DFT results

## trigonal TlMgPuBr6 (P-31c)
r2SCAN+U results
energy above the convex hull: 31 meV atom⁻¹
mass density: 4.87 g/cm3

## monoclinic CuAl2Se3I (Cm)
r2SCAN+rVV10 results
computed direct gap E_g^dir: 1.68 eV
bandgap calculated with spin–orbit coupling (SOC): 1.62 eV

## tetragonal ordered Ge0.25Si0.75 (P-4m2), indium substitutional on germanium, defect formation energy minimized over growth conditions
r2SCAN with HSE06 band edges results
defect formation energy at mid-gap: 1.26 eV

## monoclinic TaWSi4 (C2/m)
r²SCAN results
elastic stiffness C11: 511 GPa
elastic stiffness C12: 112 GPa
elastic stiffness C13: 76.9 GPa
elastic stiffness C22: 340 GPa
elastic stiffness C23: 148 GPa
elastic stiffness C33: 391 GPa